Task: estimate the r2SCAN result for the (0 0 1) surface plane of Zr₄CO in P2/m, no. 10 (terminated by half a plane of O over Zr).
Answer: vacuum work function 3.59 eV

Q: What does r2SCAN give for YZnAs in P-6m2 (remark: doubtful)?
A: The directionally averaged bare plasma frequency is 2.402 eV and the intraband plasma energy for polarisation parallel to the basal plane is 2.429 eV.